r²SCAN+rVV10 predicts that amorphous B65Al35 oxide (remark: a learned potential made the glass) has a dens. of 2.225 g/cm^3, a Young's modulus of 56.582 GPa, a mean number of nearest neighbours around a cation of 3.529, an average nearest-neighbor bond length of 1.560 Å and a formation energy relative to the pure elements of -2.728 eV per atom.
r²SCAN+rVV10 predicts that trigonal CaSn2Te3 (space group P-3m1) has a crystallographic density D_x of 5.67 g/cm^3 and a cohesive energy per atom of 3.57 eV per atom.
r²SCAN+rVV10 gives Ag2CdSnTe4 (space group I-4) a crystallographic density D_x of 5.96 g/cm^3, a formation energy ΔE_cp relative to the most competing phases of 21 meV atom⁻¹ and a cohesive energy per atom of 2.87 eV per atom.
r2SCAN predicts that cubic Ti7N8 (space group P-43m) has a crystallographic density D_x of 4.95 g/cm^3, a formation energy ΔE_cp relative to the most competing phases of 50 meV atom⁻¹, a cohesive energy per atom of 6.55 eV per atom and a D(E_F) of 0.25 per eV per atom.